Calculated properties

compound & symmetry & theory & remark & result \\
\hline
intermetallic W$_{5}$Pt & Cmmm, orthorhombic & BEEF-vdW & - & cell volume V 194.0 Å³; number of atoms in the cell 12 \\
Na2LiN9 & C2/m & DFT-PBEsol & - & unit cell volume 312.9 Å³; number of formula units Z 2 \\
Sr8Ni7H24 & P-3m1 & DFT-r2SCAN & - & cell volume V 393.1 Å³; number of atoms in the cell 39; volume per atom 10.08 Å³ \\
Mg3Ga & Cmcm & DFT-r2SCAN & - & cell volume (16 atoms) 326.0 Å³ \\
ScAsTe & Pnma, orthorhombic & DFT-PBEsol & - & unit cell volume (12 atoms) 259.1 Å³ \\
BiSbTe$_{3}$ & R3m, rhombohedral & r2SCAN+D3(BJ) & - & unit cell volume (hexagonal axes, 15 atoms) 505.6 Å³ \\
ZnPtC$_{2}$N$_{2}$ & C2/c, monoclinic & DFT-r2SCAN & - & cell volume V (Z = 4) 429.4 Å³ \\
CuLuTeSe & P2$_{1}$/m, monoclinic & DFT-r2SCAN & - & unit-cell volume 204.9 Å³; number of formula units Z 2 \\
intermetallic Rh$_{5}$Mg & Cmmm, orthorhombic & r2SCAN+SOC & - & unit cell volume 169.0 Å³; number of formula units Z 2 \\
BaP$_{2}$O$_{5}$F$_{2}$ & C2, monoclinic & DFT-r2SCAN & - & unit cell volume 281.0 Å³; number of atoms in the cell 20; volume per atom 14.05 Å³ \\
SrSnS2 & Pm & r2SCAN+rVV10 & - & unit-cell volume (Z = 1) 100.8 Å³ \\
copper zinc silicide (Cu$_{2}$ZnSi$_{2}$) & C2/m, monoclinic & DFT-HSE06 & - & cell volume V 148.8 Å³; number of atoms in the cell 10; volume per atom 14.88 Å³ \\
rhodium silicide (Rh$_{3}$Si) & I4/mcm, tetragonal & DFT-PBEsol & - & conventional cell volume 210.5 Å³; number of atoms in the cell 16 \\
sodium niobium selenide (Na$_{3}$NbSe$_{4}$) & I$\bar{4}$3m, cubic & DFT-PBEsol & - & unit cell volume 398.7 Å³; number of atoms in the cell 16 \\
Y$_{8}$C$_{2}$BiPb$_{3}$ & Amm2, orthorhombic & DFT-r2SCAN & - & volume of the unit cell 744.6 Å³; number of atoms in the cell 28; volume per atom 26.59 Å³ \\
Bi$_{2}$Te$_{2}$Se & P2/m, monoclinic & PBE+D3(BJ) & - & unit cell volume (Z = 2) 317.5 Å³ \\
Rh7In & Fm-3m & DFT-r2SCAN & - & conventional cell volume (32 atoms) 458.9 Å³ \\
strontium lead titanium oxide (SrPbTi$_{2}$O$_{6}$) & I$\bar{4}$2m, tetragonal & PET-MAD-S 1.6+D3(BJ) (machine-learned potential) & - & conventional cell volume 238.1 Å³; number of atoms in the cell 20; volume per atom 11.90 Å³ \\
PtCs$_{2}$Cl$_{3}$F$_{3}$ & Fmm2, orthorhombic & DFT-PBEsol & - & unit-cell volume (Z = 4) 922.3 Å³; volume per atom 25.62 Å³ \\
intermetallic ScBi$_{2}$ & I4/mmm, tetragonal & r2SCAN+rVV10 & - & volume of the unit cell (6 atoms) 166.4 Å³ \\
Cs2PbBr4 & C2/m & DFT-HSE06 & - & volume of the conventional unit cell (Z = 2) 581.4 Å³ \\
intermetallic V$_{7}$Pt & I4/mmm, tetragonal & DFT-HSE06 & - & unit-cell volume 209.9 Å³; number of atoms in the cell 16 \\
YAlB2N4 & R3m & DFT-PBEsol & - & unit cell volume (hexagonal axes, Z = 3) 227.7 Å³ \\
V5Ag & P2/m & PET-MAD-S 1.6 (machine-learned potential) & - & unit cell volume 83.76 Å³; number of atoms in the cell 6; volume per atom 13.96 Å³ \\
In & Im-3m & LAK & - & unit-cell volume (2 atoms) 59.01 Å³ \\
La2ScInO & P4/mmm & DFT-r2SCAN & - & volume of the conventional unit cell (Z = 1) 119.0 Å³; volume per atom 23.80 Å³ \\
Ag$_{2}$Pt$_{6}$MgNaB$_{2}$ & P6/mmm, hexagonal & DFT-r2SCAN & - & unit cell volume (12 atoms) 195.5 Å³ \\
intermetallic V$_{4}$W$_{3}$Al & Pmmm, orthorhombic & DFT-r2SCAN & - & unit cell volume (8 atoms) 115.0 Å³ \\
Cs$_{3}$PSeS$_{2}$ & Cm, monoclinic & DFT-HSE06 & - & unit cell volume 521.2 Å³; number of atoms in the cell 14; volume per atom 37.23 Å³ \\
GeTi$_{2}$O$_{6}$ & C2, monoclinic & DFT-PBEsol & doubtful & volume of the conventional unit cell 307.8 Å³; number of atoms in the cell 18 \\
TiSi2O6 & C2 & DFT-PBE & - & conventional cell volume (18 atoms) 274.6 Å³; volume per atom 15.26 Å³ \\
Sr5CaO6 & C2/m & mBEEF & - & unit cell volume (24 atoms) 407.3 Å³; volume per atom 16.97 Å³ \\